Calculated properties

GGA-PBEsol run on WTi3O8 (space group Immm) (remark: doubtful) finished: volume of the conventional unit cell = 255.1 Å³, number of formula units Z = 2
PET-OMat-S (machine-learned potential) run on FeSbS (space group P2₁/c) finished: volume of the conventional unit cell = 199.5 Å³, number of formula units Z = 4, volume per atom = 16.63 Å³
GGA-PBEsol run on KH₂N (space group P2₁/m) finished: volume of the conventional unit cell = 102.8 Å³, number of formula units Z = 2, volume per atom = 12.85 Å³
GGA-PBEsol run on Hf3Ni2Si2Ge2 (space group Cm) finished: volume of the conventional unit cell = 273.8 Å³, number of formula units Z = 2
GGA-PBE run on magnesium selenide (space group R3m) finished: volume of the conventional unit cell (hexagonal axes, Z = 15) = 806.8 Å³
r²SCAN+rVV10 run on NbPS (space group Immm) finished: volume of the conventional unit cell = 194.8 Å³, number of formula units Z = 4, volume per atom = 16.23 Å³
r²SCAN run on W₂Be₂C₃ (space group P6₃/mmc) finished: volume of the conventional unit cell = 490.6 Å³, number of formula units Z = 8
r²SCAN+rVV10 run on Hg₆ZnS₂Se₅ (space group R3m) finished: volume of the conventional unit cell (hexagonal axes, 42 atoms) = 1135 Å³
HSE run on osmium diboride (space group Pnma) finished: volume of the conventional unit cell (Z = 4) = 109.0 Å³
r²SCAN run on TiCrSb (space group Pnma) finished: volume of the conventional unit cell (12 atoms) = 219.5 Å³
BLYP+U run on cubic rhenium(VI) oxide finished: volume of the conventional unit cell = 56.10 Å³, number of atoms in the cell = 4, volume per atom = 14.02 Å³
HSE run on PbLuAgF₆ (space group P312) finished: volume of the conventional unit cell = 162.6 Å³, number of atoms in the cell = 9